Simulation summary

We ran DFT-LDA on monoclinic SnGe₂Se₃ (Cm) and found that its volume of the unit cell (Z = 2) is 276.1 Å³.
When Ge2SiC (Cm) is calculated with MACE-MPA-0 (machine-learned potential), the unit cell volume (Z = 4) is 256.5 Å³.